LaZn2AsN in Cmcm by DFT-r2SCAN -> zz component of the La electric-field-gradient tensor in its principal axis system 6.03 ×10²¹ V/m², quadrupole asymmetry parameter for lanthanum 0.27, size of the La NMR quadrupolar coupling C_Q 30.0 MHz, highest pure quadrupole resonance frequency of lanthanum 6.39 MHz, zz component of the Zn electric-field-gradient tensor in its principal axis system -6.79 ×10²¹ V/m², quadrupole asymmetry parameter for zinc 0.18
ScInF4 in C2/c, interstitial F, in the growth that favours it most by r2SCAN with HSE06 band edges -> formation energy at the VBM for charge state +1 -0.06 eV
Al1 Be9 Fe6 Nb3 Sc5 in #160, double counting: fixed, bands: pbesol, kelvin: 600 by PBEsol+DMFT at 600 K with a fixed double counting -> magnetic-ion share of the DMFT DOS at the gap edge where that share is smaller (0 if gapless or if a wide band sets the gap) 0.00 %
Cs3 P1 S3 in #160 by BLYP (remark: doubtful: it relaxed to a cell whose proportions differ from the given one's by over 8%) -> lowest Γ-point phonon frequency excluding acoustic modes (imaginary reported as negative) 21.10 cm^-1
Si2 Sr1 Zn1 in #63 by DFT-r2SCAN -> lightness (L*) 76, CIELAB red-green coordinate a* 2, b* 7, CIELAB chroma 7
Al1 La4 in #87 by DFT-r2SCAN -> stiffness coefficient c11 59.2 GPa, stiffness coefficient c12 22.7 GPa, stiffness coefficient c13 24.8 GPa, stiffness coefficient c33 60.8 GPa, stiffness coefficient c44 24.8 GPa, stiffness coefficient c66 16.7 GPa
In2 O1 Y6 in #225 by LAK -> calculated band-gap energy 0.00 eV
Ca1 Nb1 O3 in #167 by TPSS -> density of electronic states g(E) within roughly 0.4 eV on either side of the Fermi level 0.338 states/eV per atom
P63/mmc Cr2AlC(0001) on P4/nmm SnO(001) by r2SCAN+rVV10 (remark: this method failed a lab check: work of separation) -> work of separation W_sep 1.95 J/m²
Br1 H1 Sr1 in #129 by DFT-r2SCAN -> vibrational contribution to the free energy at 50 K 65 meV per atom, vibrational contribution to the free energy at 100 K 60 meV per atom, vibrational contribution to the free energy at 200 K 41 meV per atom, vibrational contribution to the free energy at 298 K 14 meV per atom, vibrational contribution to the free energy at 600 K -104 meV per atom, vibrational contribution to the free energy at 1000 K -316 meV per atom
monolayer WSi2N4 on Cr(100) by r2SCAN+rVV10 -> unrelaxed work of separation W_sep 1.262 J/m², interlayer spacing at the contact 2.191 Å, work function Φ of the contact 4.119 eV, sheet-induced vacuum level shift -0.960 eV
zinc-blende LiCl by r2SCAN+rVV10 -> net spin moment 0.00 μB per atom